Simulation summary

Within DFT (r2SCAN), InZnSc6 in P4/mmm is found to have a 3d-projected electron count per Sc site in the occupied bands of 1.9, an E_F-referenced center of mass of the occupied Sc 3d partial DOS of -0.99 eV, a 3d-projected electron count per Zn site in the occupied bands of 9.9, an E_F-referenced center of mass of the occupied Zn 3d partial DOS of -6.70 eV, a 5s-projected electron count per In site in the occupied bands of 1.3 and an E_F-referenced center of mass of the occupied In 5s partial DOS of -5.85 eV. Within DFT (r2SCAN), Hf on Al's site next to N on O's site in α-Al2O3 in R-3c is found to have a lowest energy found relative to the nearest-neighbour configuration for defects 3.22 Å apart in charge state 0 of 0.29 eV, a lowest energy found relative to the nearest-neighbour configuration for defects 3.43 Å apart in charge state 0 of 0.34 eV, a lowest energy found relative to the nearest-neighbour configuration for defects 3.56 Å apart in charge state 0 of 0.53 eV, a lowest energy found relative to the nearest-neighbour configuration for defects 3.86 Å apart in charge state 0 of 0.55 eV, a lowest energy found relative to the nearest-neighbour configuration for defects 4.16 Å apart in charge state 0 of 0.60 eV and a lowest energy found relative to the nearest-neighbour configuration for defects 4.33 Å apart in charge state 0 of 0.60 eV. Within DFT (r2SCAN), LiTlGeF6 in P312 is found to have a m_h* (ab plane) of 2.0 m_0 and a hole effective mass along the c axis of 0.94 m_0. BiZr in P63/mmc was studied in DFT (r2SCAN), where its formation energy per atom equals -0.39 eV per atom. Within DFT (r2SCAN), AgTcF5 in C2/c is found to have a valence-band separation E_v1 − E_v2 within the VBM spin channel of 0.11 eV. Sn2Zn2Au4Ca3 in P-3m1 was studied in DFT (r2SCAN), where its hyperbolic window width equals 0.00 eV and its mean interband ε″ (800–2500 nm) equals 22. Within r²SCAN with its own U and V, disodium hexatitanate in C2/m (at the r²SCAN equilibrium geometry) is found to have a computed bandgap energy of 4.89 eV. When it is measured, the band gap is 3.5 eV (powder). Within r²SCAN shifted to the HSE06 gap, LuAgSe2 in P-3m1 is found to have a n_o(589 nm) of 3.12 and a refractive index n_c at 589 nm of 3.10. BiLuYb2O6 in P21/c was studied in DFT (r2SCAN), where its convex hull distance ΔE_hull equals 155 meV/atom, its crystal binding energy relative to isolated atoms equals 5.64 eV per atom, its mass per unit volume equals 9.69 g/cm^3 and its formation energy per atom including spin-orbit coupling equals -2.838 eV per atom. Within DFT (r2SCAN), Sr2B5O9(OH) in P21/c is found to have an effective mass of electrons along the crystallographic b axis of 0.57 m_0, an electron effective mass in a direction tilted 8 degrees from the perpendicular to the ab plane of 0.79 m_0 and an effective electron mass at 8° to the a direction of 0.86 m_0. Mn3Nb2Si in P63/mmc was studied in r²SCAN with spin–orbit coupling, where its orbital moment μ_L of Nb for spins parallel to the c axis equals -0.004 μB and its orbital moment per Nb atom (M ∥ a) equals -0.004 μB. plumbous oxide in Pnma (for T = 300 K) was studied in r²SCAN+rVV10, where its phonon frequency below which 50% of the heat is carried for a grain size of 100 nm equals 53 cm⁻¹ and its phonon frequency below which 90% of the heat is carried for a grain size of 100 nm equals 232 cm⁻¹. CaPdGa2Pb in I4mm was studied in DFT (LDA), where its volume per atom equals 20.8 Å³/atom. Within DFT (r2SCAN), HfB12 in Fm-3m is found to have an electron-phonon resistivity at 300 K of 29.0 μΩ cm. In on the Bi site in In5Bi3S12 in C2/m (on the 4i (0.45, 0, 0.29) site) was studied in r²SCAN with HSE06 band edges (remark: further charges may be stable), where its 300 K emission peak width (FWHM) for capture of a VBM hole by the -2 charge state equals 0.36 eV. In2MgCa in Fm-3m was studied in DFT (r2SCAN) (remark: may be too low, without LO-TO splitting), where its max. phonon frequency equals 205 cm⁻¹. Within rVV10, H4NI in P4/nmm is found to have a computed bandgap energy of 3.36 eV. AuAgNb in P4/nmm was studied in DFT (r2SCAN), where its Drude plasma frequency equals 5.02 eV, its rms electron group velocity at E_F equals 6.92 ×10⁵ m/s, its electrical resistivity times electron MFP equals 14.6 ×10⁻¹⁶ Ω m², its minimum plasma frequency equals 4.04 eV, its maximum Drude plasma frequency equals 5.45 eV and its ρλ product along the best axis equals 12.5 ×10⁻¹⁶ Ω m². Bi2Pb2Te2Se3 in P-3m1 (scheme: MBD-FI, parts: layers) was studied in HSE06+MBD-FI (on r²SCAN+rVV10's structures), where its E_exf (HSE06+MBD-FI) equals 14.2 meV Å⁻². Within DFT (r2SCAN), YPt6Al in P4/mmm is found to have a ratio of absorption cross-section to particle volume for a small sphere suspended in water at wavelengths of 400 to 700 nm of 11 μm²/μm³ and a ratio of absorption cross-section to particle volume for a small sphere suspended in water at wavelengths of 700 to 1350 nm of 4.4 μm²/μm³. BPO4 (100)/SrAl4O7 (001) was studied in r²SCAN+rVV10, where its ideal work of separation (W_sep) equals 1.61 J m-2, its closest atomic contact across the interface equals 1.40 Å and its interface dipole potential equals 2.35 eV. GaZn2CuTe4(001) in I-42m (outermost layer half a plane of Zn, subsurface 2 Te, from the bulk band edges) was studied in r²SCAN+rVV10, where its conduction band minimum below the vacuum level equals 3.59 eV. epsilon-iron monosilicide in P213 was studied in vdW-DF2, where its unit-cell parameter a equals 4.538 Å. Measurements on it find a = 4.485 Å (cubic FeSi-type). amorphous zinc indium aluminum oxide (Zn0.75In0.16Al0.09O1.125) was studied in DFT (r2SCAN) (remark: a learned potential made the glass), where its ε_s equals 13.020.